Calculated properties

r2SCAN+D4 run on InGa3PSb3 in Amm2, on the lattice of InGa3PAs3 finished: density of states within about 0.2 eV of the Fermi level = 0.037 states/eV per atom
HSE03+SOC run on BaRhCu2 in R-3m finished: density of states within about 0.2 eV of the Fermi level = 0.395 states/eV per atom, mean Fermi velocity = 5.877 10⁵ m/s
SCAN run on CrRuFeGa in F-43m finished: density of states within about 0.2 eV of the Fermi level = 0.782 states/eV per atom, mean Fermi velocity = 1.897 10⁵ m/s, spin polarisation near the Fermi level = -24.70 %, largest spin moment on one atom = 2.291 μB
r²SCAN run on CoNiGe(10-10) slab in P-62m, 17.1 Å film finished: density of states within about 0.2 eV of the Fermi level = 0.645 states/eV per atom, spin polarisation near the Fermi level = -41.24 %, largest spin moment on one atom = 1.698 μB
GGA-PBEsol run on Co3RuAl2 in Cm, on the lattice of Co3NiAl2 finished: density of states within about 0.2 eV of the Fermi level = 1.135 states/eV per atom, spin polarisation near the Fermi level = -11.48 %, largest spin moment on one atom = 0.394 μB
vdW-DF3-opt2 run on Cd6Ni2Pt in P-3m1 finished: density of states within about 0.2 eV of the Fermi level = 0.462 states/eV per atom
AM05 run on MoRh2Co in Cmcm finished: density of states within about 0.2 eV of the Fermi level = 0.938 states/eV per atom, largest spin moment on one atom = 0.000 μB
GGA-PBEsol run on Ti3PtN in Pm-3m finished: density of states within about 0.2 eV of the Fermi level = 0.740 states/eV per atom, shear modulus (Hill average) = 101.0 GPa, Young's modulus (Hill average) = 262.8 GPa, elastic constant C11 = 410.4 GPa, elastic constant C12 = 123.8 GPa, elastic constant C44 = 79.73 GPa
rVV10 run on Nb4C3 in C2/m finished: density of states within about 0.2 eV of the Fermi level = 0.412 states/eV per atom
GGA-PBEsol run on PdCu4Sb in F-43m, at 12 GPa finished: density of states within about 0.2 eV of the Fermi level = 0.369 states/eV per atom
r2SCAN+SOC run on MgMnCo2 in P4/mmm, -2.25% biaxial strain in the (001) plane, other dimensions held finished: density of states within about 0.2 eV of the Fermi level = 0.763 states/eV per atom, largest spin moment on one atom = 2.513 μB, largest orbital moment on one atom, in size = 0.018 μB
HSEsol run on Ta6C in P-31m finished: density of states within about 0.2 eV of the Fermi level = 0.645 states/eV per atom